DFT results

Within DFT-LDA, TiSHI in R3m is found to have a unit cell volume (hexagonal axes, Z = 3) of 196.0 Å³.
Within GGA-PBEsol, CSiGe2 in Pmm2 is found to have a unit cell volume of 63.20 Å³ and a number of atoms in the cell of 4.
TeSe4 in Cc was studied in r2SCAN+rVV10, where its unit cell volume equals 643.4 Å³ and its number of atoms in the cell equals 20.
Ca2Pd3RhGe2P2 in C2 was studied in BEEF-vdW, where its unit cell volume (Z = 2) equals 362.8 Å³.
cesium aluminate in I4_1/amd was studied in MACE-MPA-0 (machine-learned potential), where its unit cell volume (Z = 4) equals 277.5 Å³ and its volume per atom equals 17.34 Å³.
intermetallic Sr2MgHgSn2 in P3m1 was studied in r2SCAN+rVV10, where its unit cell volume (6 atoms) equals 173.8 Å³.
Sn2SeS3 in R-3m was studied in rev-vdW-DF2, where its unit cell volume (hexagonal axes) equals 876.7 Å³ and its number of formula units Z equals 6.
Within HISS, Y2TaN3O in Immm is found to have a unit cell volume (Z = 2) of 186.9 Å³.
Within r2SCAN meta-GGA, zinc scandium aluminum oxide (Zn2ScAl3O8) in R-3m is found to have a unit cell volume (hexagonal axes, Z = 3) of 420.5 Å³.
Within GGA-PBE, Magnéli phase tetravanadium heptoxide is found to have a unit cell volume (22 atoms) of 224.2 Å³.
Within optB88-vdW, tantalum ruthenium nitride (Ta3RuN4) in P-3m1 is found to have a unit cell volume of 85.39 Å³, a number of atoms in the cell of 8 and a volume per atom of 10.67 Å³.
Nb6VMo5 in Immm was studied in r2SCAN meta-GGA, where its unit cell volume equals 398.9 Å³ and its number of atoms in the cell equals 24.
Within DFT-LDA, intermetallic TiGa2Al in I4/mmm is found to have a unit cell volume (Z = 2) of 117.8 Å³.
Within r2SCAN meta-GGA, Au2Sn in I4/mmm is found to have a unit cell volume of 120.7 Å³, a number of formula units Z of 2 and a volume per atom of 20.11 Å³.
intermetallic Ba5CaMg4 in P4/mmm was studied in MACE-MPA-0 (machine-learned potential), where its unit cell volume equals 428.8 Å³ and its number of atoms in the cell equals 10.
Sn2CdO2Cl2 in C2/m was studied in BEEF-vdW, where its unit cell volume (Z = 2) equals 336.2 Å³.
Al2H6B3C3P5O20 in P2_1 was studied in HSE06 hybrid DFT, where its unit cell volume (Z = 2) equals 844.0 Å³ and its volume per atom equals 10.82 Å³.
Within PBEsol+D3, beryllium selenide in P4/nmm is found to have a unit cell volume (Z = 2) of 70.44 Å³.
Cs2K2Cd4AsP3 in Cm was studied in CAM-B3LYP, where its unit cell volume (24 atoms) equals 752.7 Å³.
Within r2SCAN+SOC, zirconium molybdenum silicide (ZrMoSi2) in P2_1/m is found to have a unit cell volume of 126.6 Å³ and a number of atoms in the cell of 8.
Rb2NbBr2I4 in C2/m was studied in GGA-PBEsol, where its unit cell volume (Z = 2) equals 662.1 Å³.
Sr3SiO in P6_3/m was studied in HSE06 hybrid DFT, where its unit cell volume (Z = 2) equals 259.9 Å³.
Within DFT-LDA, 1T-vanadium diselenide (remark: doubtful) is found to have a unit cell volume (Z = 1) of 55.57 Å³.
Within Stillinger-Weber (force field), Zn3CdTe3Se in R3m is found to have a unit cell volume (hexagonal axes) of 677.2 Å³ and a number of formula units Z of 3.
cesium lithium copper bromide (CsLiCuBr4) in P-1 was studied in r2SCAN+rVV10, where its unit cell volume equals 417.1 Å³, its number of atoms in the cell equals 14 and its volume per atom equals 29.79 Å³.
Within GGA-PBEsol, intermetallic CaSc4Pd5 in P4/mmm is found to have a unit cell volume (Z = 1) of 181.8 Å³.
Rh3Pt in Pm-3m was studied in r2SCAN meta-GGA, where its unit cell volume equals 56.40 Å³ and its number of atoms in the cell equals 4.
ScCu2Ge2 in I4/mmm was studied in r2SCAN meta-GGA, where its unit cell volume (Z = 2) equals 156.3 Å³.
Si4GeC3 in P3m1 was studied in SevenNet-l3i5 (machine-learned potential) (remark: doubtful: it relaxed to a cell whose proportions differ from the given one's by over 8%), where its unit cell volume equals 99.32 Å³, its number of formula units Z equals 1 and its volume per atom equals 12.41 Å³.
zirconium tungstate in P-3m1 was studied in vdW-DF-cx+U, where its unit cell volume (Z = 1) equals 178.6 Å³.
face-centered cubic metallic lead was studied in GGA-PBEsol, where its unit cell volume equals 119.4 Å³, its number of atoms in the cell equals 4 and its volume per atom equals 29.84 Å³.
yttrium indium nitride (Y3In2N5) in R-3m was studied in MACE-MPA-0 (machine-learned potential), where its unit cell volume (hexagonal axes, 30 atoms) equals 422.2 Å³.